Computed values

AuInS2 (P63/mmc); r2SCAN meta-GGA; hole eff. mass (ab plane) 0.85 m_0; hole effective mass along c 0.44 m_0
TlAuPuTe3 (Cmcm); r2SCAN+rVV10; hole effective mass along the b axis 0.64 m_0; hole mass along the a-axis 2.3 m_0; hole effective mass along c 2.7 m_0
V2O2F3 (P-1); r2SCAN+U; hole effective mass m_h* at 21° to the [1−10] axis 2.3 m_0; hole effective mass m_h* at 6° to the [10−1] axis 4.3 m_0; hole effective mass m_h* at 18° to the [111] axis 11 m_0
C22H18N2O4 (P-1); r2SCAN+rVV10; hole mass along the a-axis 1.1 m_0
Rb2PtP2 (Cmcm); r2SCAN+rVV10; hole effective mass along c 0.18 m_0
O7P2Zr (P21/c); r2SCAN meta-GGA; effective hole mass along a direction 4° from the a axis 2.1 m_0; m_h at 4° to the (001) plane normal 5.9 m_0; hole effective mass along the b axis 11 m_0
AcBe2CsF8 (R-3); r2SCAN meta-GGA; hole eff. mass (ab plane) 7.5 m_0; hole effective mass along c 10 m_0
AsCr2LiO6 (R3); r2SCAN+U; hole eff. mass (ab plane) 10 m_0; hole effective mass along c 5.6 m_0
double perovskite CoO6RuY2; r2SCAN+U; hole effective mass along the b axis 1.7 m_0; effective hole mass along a direction 6° from the a axis 22 m_0
BrClNpSe2 (P-1); r2SCAN+rVV10; hole effective mass m_h* at 14° to the [01−1] axis 19 m_0; hole effective mass m_h* at 13° to the [101] axis 22 m_0; hole effective mass m_h* at 22° to the [1−1−1] axis 50 m_0
Cs5F6Tl (C2/m); r2SCAN meta-GGA; hole effective mass m_h* at 4° to the [10−1] axis 3.7 m_0; hole effective mass along the b axis 27 m_0; hole effective mass m_h* at 4° to the [101] axis 27 m_0
BeFe2O6Pa (P1); r2SCAN+U; hole effective mass m_h* at 8° to the [110] axis 8.4 m_0
Cr2MoSi6 (C222); r2SCAN meta-GGA; hole effective mass along c 0.67 m_0; hole mass along the a-axis 0.93 m_0; hole effective mass along the b axis 1.1 m_0
CsNiP3O9 (R3); r2SCAN+U; hole eff. mass (ab plane) 20 m_0; hole effective mass along c 14 m_0
F6KPbRb (P-31c); r2SCAN meta-GGA; hole eff. mass (ab plane) 48 m_0; hole effective mass along c 15 m_0
Cl6Cs2GaNa (P-3m1); r2SCAN+rVV10; hole eff. mass (ab plane) 2.4 m_0; hole effective mass along c 7.3 m_0